DFT results

- Sr5Au4Te3 (P-3m1): r2SCAN+rVV10 crystallographic density Dx 7.14 g/cm^3, energy above the lowest-energy combination of other phases 47 meV/atom, cohesion energy 4.06 eV atom⁻¹, total DOS at the Fermi energy 0.24 per eV per atom
- cubic cesium hexafluoroaluminate (Fm-3m, No. 225): HSE06, on the structure from r2SCAN electronic contribution to the relative permittivity at the HSE06 level 2.17
- rocksalt sodium chloride: DFT-PBE incompressibility 24 GPa; vs experiment: bulk modulus = 24.3 GPa
- NiAgCu2 intermetallic (P4/mmm, No. 123): DFT-PBE density of electronic states g(E) within roughly 0.2 eV on either side of the Fermi level 0.499 states/eV per atom, average electron speed at the Fermi level 4.893 10⁵ m/s
- WC-type niobium nitride: revPBE (remark: doubtful: it includes the strain energy of another functional's geometry) formation energy -1.2 eV atom⁻¹; vs experiment: NbN (hexagonal): formation enthalpy = -55.9 kcal/mol (298 K)
- Ac12Ni2Sn3 intermetallic (I4/mmm, No. 139): DFT-r2SCAN crystallographic density Dx 8.48 g/cm^3, energy above the lowest-energy combination of other phases 105 meV/atom, cohesion energy 3.92 eV atom⁻¹, total DOS at the Fermi energy 0.94 per eV per atom
- barium iridium nitride Ba3IrN3 (P6_3/m, No. 176): r2SCAN+rVV10, from the Fermi surface average plasma frequency 1.91 eV
- 3R-niobium disulfide (R3m, No. 160): optB86b-vdW V/N 19 Å3/atom